## MgHfAs2 in R-3m, (11-20) surface, 7.6 Å film
LDA results
conduction band minimum below the vacuum level: 4.47 eV